First-principles data

r2SCAN gives SrAg2SiTe4 (space group I222) a unit cell volume (Z = 2) of 497.1 Å³ and a volume per atom of 31.07 Å³.
PBE gives SnGe7Si4 (space group Cm) a unit cell volume of 565.5 Å³ and a number of formula units Z of 2.
MACE-MPA-0 (machine-learned potential) gives InAlZnO4 (space group R3m, #160) a unit cell volume (hexagonal axes, 21 atoms) of 244.3 Å³ and a volume per atom of 11.63 Å³.
PBEsol predicts that NbMoN2 (space group P-6m2, #187) has a unit cell volume (Z = 1) of 40.38 Å³.
rigid-ion Morse (force field) gives Ba2ZrTiO6 (space group Pmm2, #25) (remark: doubtful) a unit cell volume (10 atoms) of 138.5 Å³.
PET-MAD-S 1.6 (machine-learned potential) predicts that tetragonal potassium bifluoride has a unit cell volume (Z = 4) of 212.3 Å³.
MS1 predicts that CaPbY4O8 (space group F-43m, #216) has a unit cell volume (56 atoms) of 924.2 Å³.
r2SCAN predicts that ThRu2Si2 (space group I4/mmm) has a unit cell volume of 172.6 Å³, a number of atoms in the cell of 10 and a volume per atom of 17.26 Å³.